Computed values

crystal	space group	case	functional	remark	result
Zn3BeTe4	I-42m	(001) surface, ending in half a plane of Zn over 2 Te, from the bulk band edges	r2SCAN+rVV10	-	VBM depth below vacuum 5.13 eV
tetragonal Ru$_{2}$Ge$_{3}$ (ruthenium germanide)	#116	-	r2SCAN with spin–orbit coupling	The undoped crystal's own electrons and holes change the coefficient by 10 μV/K or more up to 10¹⁸ per cm³ at 600 K and up to 10¹⁹ at 900 K, and the second set's often at heavier doping and lower temperature too. Those values hang on the gap, and on giving electrons and holes the same relaxation time. HSE06 gives these bands a gap of 0.78 eV	intrinsic conductivity per unit relaxation time (σ/τ) at T = 300 K 0.00042 ×10¹⁸ per Ω m s; intrinsic conductivity per unit relaxation time (σ/τ) at T = 600 K 0.10 ×10¹⁸ per Ω m s; intrinsic conductivity per unit relaxation time (σ/τ) at T = 900 K 0.73 ×10¹⁸ per Ω m s
tetragonal YPd$_{2}$GeSi	#107	-	r2SCAN meta-GGA	-	electric field gradient V$_{zz}$ at Ge 2.57 ×10²¹ V/m²; asymmetry parameter η of the Ge EFG tensor 0.00; Ge quadrupolar coupling magnitude 12.2 MHz; maximum germanium nuclear quadrupole resonance (NQR) frequency 2.03 MHz; electric field gradient V$_{zz}$ at Si 1.57 ×10²¹ V/m²; asymmetry parameter η of the Si EFG tensor 0.00
rhombohedral Y$_{8}$C$_{3}$NSe$_{4}$	#166	-	r2SCAN meta-GGA	-	electric field gradient V$_{zz}$ at C 0.25 ×10²¹ V/m²; asymmetry parameter η of the C EFG tensor 0.71; electric field gradient V$_{zz}$ at N 0.17 ×10²¹ V/m²; asymmetry parameter η of the N EFG tensor 0.00; N quadrupolar coupling magnitude 0.082 MHz; maximum nitrogen nuclear quadrupole resonance (NQR) frequency 0.062 MHz
hexagonal Ti$_{3}$Cu$_{4}$Si$_{2}$ (titanium copper silicide)	#189	-	r2SCAN meta-GGA	-	L* 80; a* value -1; b* coordinate in CIELAB colour space 9; CIELAB chroma C* 9
trigonal Li$_{2}$SiF$_{6}$ (lithium hexafluorosilicate)	#150	valence-band holes	r2SCAN with spin–orbit coupling	The holes are so heavy that they may hop rather than move in bands, which the calculation assumes	Seebeck coefficient (1e+18 cm⁻³ doping, 300 K) 847 uV/K; Seebeck coefficient (1e+19 cm⁻³ doping, 300 K) 649 uV/K; Seebeck coefficient (1e+20 cm⁻³ doping, 300 K) 450 uV/K; Seebeck coefficient (1e+21 cm⁻³ doping, 300 K) 253 uV/K
tetragonal MgY$_{2}$Ni$_{4}$Si$_{3}$ (magnesium yttrium nickel silicide)	#115	(110) plane strained biaxially by +1%	revTPSS	-	DOS within ~0.2 eV of E$_{F}$ 0.672 states/eV per atom
SrS$_{2}$(100) on a Ge$_{2}$Sb$_{2}$Te$_{5}$(0001) substrate	-	-	r2SCAN+rVV10 with HSE06 band edges	-	valence band offset (SrS$_{2}$ relative to Ge$_{2}$Sb$_{2}$Te$_{5}$) -0.28 eV; conduction band offset (SrS$_{2}$ relative to Ge$_{2}$Sb$_{2}$Te$_{5}$) 1.77 eV